| Formula | Symmetry | Functional | Remark | Result |
|---|---|---|---|---|
| orthorhombic ScNiIn₂ | Cmcm | r2SCAN | - | volume of the unit cell (Z = 4) 303.5 Å³; volume per atom 18.97 Å³ |
| tetragonal Ir₄CoAl₅ | P4/mmm | PBEsol | - | volume of the conventional unit cell (10 atoms) 129.7 Å³; volume per atom 12.97 Å³ |
| monoclinic DyNi₂B₂ | C2/c | r2SCAN | - | volume of the conventional unit cell 239.0 Å³; number of atoms in the cell 20 |
| K2NaYCl6 | R-3 | r2SCAN | - | volume of the conventional unit cell (hexagonal axes) 859.0 Å³; number of formula units Z 3 |
| hexagonal YTh | P6̄m2 | r2SCAN | - | unit cell volume 65.24 Å³; number of atoms in the cell 2; volume per atom 32.62 Å³ |
| orthorhombic Ta₂NiO₄Se₂ | Pmm2 | r²SCAN+rVV10 | - | cell volume V (72 atoms) 1081 Å³ |
| orthorhombic Ca₂RhAgGa | Imm2 | HISS | - | unit cell volume (10 atoms) 225.0 Å³ |
| orthorhombic ZnGeN2 | Pna21 | PBE+D3 | - | cell volume (16 atoms) 186.9 Å³ |
| cubic Rb₂NaCdF₆ | Fm3̄m | PBEsol | - | conventional cell volume (40 atoms) 662.2 Å³ |
| ReCl3 | R32 | r²SCAN+rVV10 | - | volume of the unit cell (hexagonal axes, Z = 9) 998.6 Å³; volume per atom 27.74 Å³ |
| BaFe2Ga5 | Immm | SevenNet-l3i5 (machine-learned potential) | doubtful: it relaxed to a cell whose proportions differ from the given one's by over 8% | conventional cell volume (Z = 2) 313.8 Å³ |
| rhombohedral Cs₄CdAsP | R3m | PBEsol | - | cell volume V (hexagonal axes, Z = 3) 937.9 Å³ |
| monoclinic HfSnO₄ | Pm | HSE06 | - | unit cell volume 69.66 Å³; number of atoms in the cell 6 |
| tetragonal PbO | - | optB86b-vdW | - | unit-cell volume (Z = 2) 80.67 Å³ |
| rhombohedral AgTi₃S₆ | R3̄ | r²SCAN+rVV10 | - | cell volume (hexagonal axes) 574.2 Å³; number of atoms in the cell 30; volume per atom 19.14 Å³ |
| monoclinic YMoN₃ | C2/c | r2SCAN | - | unit cell volume 596.0 Å³; number of formula units Z 8 |
| rhombohedral GeSe | - | r2SCAN | - | volume of the conventional unit cell (hexagonal axes, Z = 3) 141.2 Å³; volume per atom 23.54 Å³ |
| AlB2-type ZrB₂ | - | PET-OMat-S (machine-learned potential) | - | volume of the unit cell 30.89 Å³; number of formula units Z 1 |
| TaPt2Cu | Pmmn | PBE | - | cell volume V 121.1 Å³; number of atoms in the cell 8 |
| tetragonal Zn₂InHgAl₂ | P4mm | PBEsol | - | unit-cell volume 111.2 Å³; number of atoms in the cell 6 |
| triclinic Sr₃Bi₂Nb₃O₁₄ | P1̄ | r2SCAN | - | cell volume 689.5 Å³; number of formula units Z 2 |
| orthorhombic Sb₂Se₃ | Pnma | SevenNet-0+D3(BJ) (machine-learned potential) | - | unit cell volume (20 atoms) 521.3 Å³; volume per atom 26.06 Å³ |
| monoclinic Na₂TaNbO₆ | C2 | BLYP | - | unit-cell volume (20 atoms) 288.5 Å³ |
| tetragonal Pt₂Pd₁₀AsP | I4/mmm | PBEsol | - | volume of the unit cell 420.1 Å³; number of atoms in the cell 28 |
| tetragonal BeAg₂PbO₄ | I4̄ | r2SCAN | - | unit-cell volume (Z = 2) 215.7 Å³; volume per atom 13.48 Å³ |
| orthorhombic Ta₆NbIr | Cmmm | r2SCAN | - | unit cell volume 277.3 Å³; number of atoms in the cell 16 |
| trigonal NbPt₂Se₅Te | P3m1 | r²SCAN+rVV10 | - | unit-cell volume 205.3 Å³; number of formula units Z 1; volume per atom 22.81 Å³ |
| hexagonal Li₇Mg | P6̄m2 | LDA | doubtful: the k-mesh, or the interpolation on it, may be too coarse | volume of the unit cell (Z = 1) 150.8 Å³ |
| monoclinic Ba₆Ag₃Zn | P2₁/m | r2SCAN | - | unit cell volume (Z = 2) 866.0 Å³ |
| hexagonal InGaO₃ | - | HSE06 | - | cell volume (10 atoms) 114.8 Å³ |
| Ga7P5As2 | R3m | SevenNet-l3i5+D3(BJ) (machine-learned potential) | - | cell volume (hexagonal axes) 875.3 Å³; number of atoms in the cell 42 |
| hexagonal AlI₅ | P6₃/mcm | rev-vdW-DF2 | - | volume of the conventional unit cell 509.0 Å³; number of formula units Z 2 |